| Compound | Symmetry | Functional | Result |
|---|---|---|---|
| KLiBe2As2 | P-3m1 | r2SCAN | unit cell volume 113.2 Å³; number of formula units Z 1; volume per atom 18.86 Å³ |
| Co6AlSi | P4/mmm | r2SCAN | unit cell volume 87.76 Å³; number of atoms in the cell 8 |
| TaCo5 | C2/m | r2SCAN | unit cell volume 141.0 Å³; number of atoms in the cell 12; volume per atom 11.75 Å³ |
| Li3SbSe4 | I4/mmm | WC | unit cell volume 329.1 Å³; number of formula units Z 2; volume per atom 20.57 Å³ |